{"compound": "MgCd₅ZnTe₇", "space_group": "R3m, #160", "method": "DFT (PBEsol)", "elastic Debye temperature θ_D [K]": 168.3}
{"compound": "D022 TaPt₃", "method": "DFT (PBEsol)", "elastic Debye temperature θ_D [K]": 330.4}
{"compound": "V₄AlMo₃", "space_group": "Fmmm, #69", "method": "HSE06 hybrid DFT", "elastic Debye temperature θ_D [K]": 472.0}
{"compound": "ZrGaAl₂", "space_group": "I4/mmm, #139", "method": "HSE06 hybrid DFT", "elastic Debye temperature θ_D [K]": 526.4}
{"compound": "Nb₃Ir₅", "space_group": "Amm2, #38", "method": "DFT (PBEsol)", "elastic Debye temperature θ_D [K]": 403.0}
{"compound": "MoPtGe", "space_group": "P21/m", "method": "r2SCAN meta-GGA", "elastic Debye temperature θ_D [K]": 273.6}
{"compound": "ordered Ga₀.₆₂₅Al₀.₃₇₅Sb", "space_group": "Amm2, #38", "method": "PET-OMAD-S (machine-learned potential)", "elastic Debye temperature θ_D [K]": 250.8}
{"compound": "NbPt", "space_group": "Pnma", "method": "DFT (PBEsol)", "elastic Debye temperature θ_D [K]": 290.6}
{"compound": "Cd₂Al₂SiGeO₈F₂", "space_group": "C2, #5", "method": "HSE06 hybrid DFT", "elastic Debye temperature θ_D [K]": 523.9}
{"compound": "SrAu₂SnSe₃S", "space_group": "P1, #1", "method": "PET-MAD-S 1.6 (machine-learned potential)", "elastic Debye temperature θ_D [K]": 124.8}
{"compound": "InGa₃P₃Sb", "space_group": "Pm, #6", "method": "MACE-MPA-0+D3(BJ) (machine-learned potential)", "elastic Debye temperature θ_D [K]": 299.2}
{"compound": "IrCu", "space_group": "R3̄m, #166", "method": "HSE06 hybrid DFT", "elastic Debye temperature θ_D [K]": 350.3}
{"compound": "AlB₆As₇", "space_group": "R3, #146", "method": "SOGGA", "elastic Debye temperature θ_D [K]": 604.6}
{"compound": "K₂ZnSe₂", "space_group": "Ibam, #72", "system": "at the lattice parameters of K₂MnSe₂", "method": "DFT (PBEsol)", "elastic Debye temperature θ_D [K]": 188.4}
{"compound": "BaIn4Bi2", "space_group": "C2/m", "method": "DFT (PBEsol)", "elastic Debye temperature θ_D [K]": 143.4}
{"compound": "MgScTa", "space_group": "P3m1, #156", "method": "HSE06 hybrid DFT", "elastic Debye temperature θ_D [K]": 308.5}